{"formula": "LuNiP", "sg": "P63/mmc", "xc": "r²SCAN", "11 component of the elastic stiffness tensor in Voigt notation [GPa]": 271, "12 component of the elastic stiffness tensor in Voigt notation [GPa]": 119, "13 component of the elastic stiffness tensor in Voigt notation [GPa]": 91.4, "33 component of the elastic stiffness tensor in Voigt notation [GPa]": 163, "44 component of the elastic stiffness tensor in Voigt notation [GPa]": 76.7}
{"formula": "Zr4Al3", "sg": "P6/mmm", "xc": "r²SCAN", "11 component of the elastic stiffness tensor in Voigt notation [GPa]": 236, "12 component of the elastic stiffness tensor in Voigt notation [GPa]": 40.1, "13 component of the elastic stiffness tensor in Voigt notation [GPa]": 60.8, "33 component of the elastic stiffness tensor in Voigt notation [GPa]": 218, "44 component of the elastic stiffness tensor in Voigt notation [GPa]": 80.6}
{"formula": "MgMn3CrO8", "sg": "Cm", "xc": "r2SCAN+U", "11 component of the elastic stiffness tensor in Voigt notation [GPa]": 239, "12 component of the elastic stiffness tensor in Voigt notation [GPa]": 89.6, "13 component of the elastic stiffness tensor in Voigt notation [GPa]": 88.5, "22 component of the elastic stiffness tensor in Voigt notation [GPa]": 261, "23 component of the elastic stiffness tensor in Voigt notation [GPa]": 77.9, "33 component of the elastic stiffness tensor in Voigt notation [GPa]": 247}
{"formula": "YCoNiGe2", "sg": "I-4m2", "xc": "r²SCAN", "11 component of the elastic stiffness tensor in Voigt notation [GPa]": 224, "12 component of the elastic stiffness tensor in Voigt notation [GPa]": 59.5, "13 component of the elastic stiffness tensor in Voigt notation [GPa]": 89.2, "33 component of the elastic stiffness tensor in Voigt notation [GPa]": 212, "44 component of the elastic stiffness tensor in Voigt notation [GPa]": 77.6, "66 component of the elastic stiffness tensor in Voigt notation [GPa]": 67.9}
{"formula": "Ag5Cr2F12", "sg": "C2/m", "xc": "r2SCAN+U", "44 component of the elastic stiffness tensor in Voigt notation [GPa]": 7.2, "55 component of the elastic stiffness tensor in Voigt notation [GPa]": 8.9, "66 component of the elastic stiffness tensor in Voigt notation [GPa]": 15.0, "15 component of the elastic stiffness tensor in Voigt notation [GPa]": 11.5, "25 component of the elastic stiffness tensor in Voigt notation [GPa]": 3.4, "35 component of the elastic stiffness tensor in Voigt notation [GPa]": -3.0}
{"formula": "AuSbS", "sg": "P2_13", "xc": "r²SCAN", "remark": "elastically unstable", "11 component of the elastic stiffness tensor in Voigt notation [GPa]": 20.8, "12 component of the elastic stiffness tensor in Voigt notation [GPa]": 94.1, "44 component of the elastic stiffness tensor in Voigt notation [GPa]": 15.8}
{"formula": "Li3Gd(BO3)2", "sg": "P2_1/c", "xc": "r²SCAN", "11 component of the elastic stiffness tensor in Voigt notation [GPa]": 166, "12 component of the elastic stiffness tensor in Voigt notation [GPa]": 78.0, "13 component of the elastic stiffness tensor in Voigt notation [GPa]": 52.9, "22 component of the elastic stiffness tensor in Voigt notation [GPa]": 113, "23 component of the elastic stiffness tensor in Voigt notation [GPa]": 49.1, "33 component of the elastic stiffness tensor in Voigt notation [GPa]": 152}
{"formula": "ScNbIr2Bi2", "sg": "Pmn2_1", "xc": "r²SCAN", "44 component of the elastic stiffness tensor in Voigt notation [GPa]": 59.4, "55 component of the elastic stiffness tensor in Voigt notation [GPa]": 57.9, "66 component of the elastic stiffness tensor in Voigt notation [GPa]": 57.7}
{"formula": "Ti4CoBi2", "sg": "I4/mcm", "xc": "r²SCAN", "11 component of the elastic stiffness tensor in Voigt notation [GPa]": 157, "12 component of the elastic stiffness tensor in Voigt notation [GPa]": 37.0, "13 component of the elastic stiffness tensor in Voigt notation [GPa]": 50.4, "33 component of the elastic stiffness tensor in Voigt notation [GPa]": 197, "44 component of the elastic stiffness tensor in Voigt notation [GPa]": 49.6, "66 component of the elastic stiffness tensor in Voigt notation [GPa]": 53.8}
{"formula": "Na5Hf2F13", "sg": "C2/m", "xc": "r²SCAN", "46 component of the elastic stiffness tensor in Voigt notation [GPa]": 4.5}
{"formula": "Sc2Pt2In3Ga", "sg": "Cm", "xc": "r²SCAN", "46 component of the elastic stiffness tensor in Voigt notation [GPa]": -0.5}
{"formula": "ZrTaMn2", "sg": "P4/mmm", "xc": "r²SCAN", "11 component of the elastic stiffness tensor in Voigt notation [GPa]": 365, "12 component of the elastic stiffness tensor in Voigt notation [GPa]": 108, "13 component of the elastic stiffness tensor in Voigt notation [GPa]": 103, "33 component of the elastic stiffness tensor in Voigt notation [GPa]": 353, "44 component of the elastic stiffness tensor in Voigt notation [GPa]": 56.8, "66 component of the elastic stiffness tensor in Voigt notation [GPa]": 60.5}
{"formula": "Pt6Cu5As", "sg": "Immm", "xc": "r²SCAN", "11 component of the elastic stiffness tensor in Voigt notation [GPa]": 278, "12 component of the elastic stiffness tensor in Voigt notation [GPa]": 182, "13 component of the elastic stiffness tensor in Voigt notation [GPa]": 175, "22 component of the elastic stiffness tensor in Voigt notation [GPa]": 233, "23 component of the elastic stiffness tensor in Voigt notation [GPa]": 185, "33 component of the elastic stiffness tensor in Voigt notation [GPa]": 277}
{"formula": "CoGaGe2", "sg": "Cmcm", "xc": "r²SCAN", "11 component of the elastic stiffness tensor in Voigt notation [GPa]": 184, "12 component of the elastic stiffness tensor in Voigt notation [GPa]": 84.8, "13 component of the elastic stiffness tensor in Voigt notation [GPa]": 78.6, "22 component of the elastic stiffness tensor in Voigt notation [GPa]": 231, "23 component of the elastic stiffness tensor in Voigt notation [GPa]": 72.1, "33 component of the elastic stiffness tensor in Voigt notation [GPa]": 177}
{"formula": "KHC4O4Cl2", "sg": "P1", "xc": "r²SCAN", "44 component of the elastic stiffness tensor in Voigt notation [GPa]": 10.2, "55 component of the elastic stiffness tensor in Voigt notation [GPa]": 15.1, "66 component of the elastic stiffness tensor in Voigt notation [GPa]": 9.9, "14 component of the elastic stiffness tensor in Voigt notation [GPa]": 0.0, "15 component of the elastic stiffness tensor in Voigt notation [GPa]": -6.8, "16 component of the elastic stiffness tensor in Voigt notation [GPa]": 2.3}
{"formula": "NaCaGeO3(OH)", "sg": "P2_1", "xc": "r²SCAN", "44 component of the elastic stiffness tensor in Voigt notation [GPa]": 41.0, "55 component of the elastic stiffness tensor in Voigt notation [GPa]": 49.4, "66 component of the elastic stiffness tensor in Voigt notation [GPa]": 45.2, "15 component of the elastic stiffness tensor in Voigt notation [GPa]": 3.6, "25 component of the elastic stiffness tensor in Voigt notation [GPa]": 6.4, "35 component of the elastic stiffness tensor in Voigt notation [GPa]": 12.4}